Calculated properties

Q: What does PBEsol give for WCoCu (No. 151)?
A: The volume of the conventional unit cell (Z = 3) is 111.3 Å³.

Task: estimate the r²SCAN+rVV10 result for Cr2Ge3O12 (No. 14).
Answer: volume of the conventional unit cell 327.4 Å³, number of atoms in the cell 34 and volume per atom 9.630 Å³

Task: estimate the PBEsol result for LiZrRhSn (No. 216).
Answer: volume of the conventional unit cell (16 atoms) 261.7 Å³

Task: estimate the SevenNet-0 (machine-learned potential) result for Bi4O4I3Br (Pm) (remark: doubtful: it relaxed to a cell whose proportions differ from the given one's by over 8%).
Answer: volume of the conventional unit cell 323.1 Å³ and number of formula units Z 1

Task: estimate the HSE06 result for HfGeO4 (No. 141).
Answer: volume of the conventional unit cell (Z = 4) 278.6 Å³

Q: What does PBE+D3(BJ) give for ScSbTe3 (No. 156)?
A: The volume of the conventional unit cell (Z = 1) is 170.4 Å³.

Q: What does rVV10 give for α-GeSe (No. 62)?
A: The volume of the conventional unit cell (8 atoms) is 200.3 Å³.

Q: What does PET-OMAD-S (machine-learned potential) give for HfZr5C3N3 (Cm)?
A: The volume of the conventional unit cell (24 atoms) is 292.3 Å³.

Q: What does vdW-DF-cx give for Te (No. 51) (remark: doubtful)?
A: The volume of the conventional unit cell is 126.7 Å³ and the number of atoms in the cell is 4.

Q: What does r²SCANh give for BaCa15Ge16O48 (Cm)?
A: The volume of the conventional unit cell is 1658 Å³ and the number of formula units Z is 2.

Task: estimate the LDA result for HgF (I4/mmm).
Answer: volume of the conventional unit cell (8 atoms) 136.2 Å³ and volume per atom 17.03 Å³

Q: What does LDA give for Al3PAsSb (No. 156)?
A: The volume of the conventional unit cell (Z = 1) is 140.5 Å³.